Calculated properties

Within r²SCAN, CaRhPdP2 in I-4m2 is found to have an electronic density of states at the Fermi level N(EF) of 0.47 per eV per atom.
Within r²SCAN, SrAg4Si2 in Cmmm is found to have a single-crystal elastic constant C11 of 131 GPa, a single-crystal elastic constant C12 of 71.4 GPa, a single-crystal elastic constant C13 of 35.7 GPa, a single-crystal elastic constant C22 of 119 GPa, a single-crystal elastic constant C23 of 73.4 GPa and a single-crystal elastic constant C33 of 131 GPa.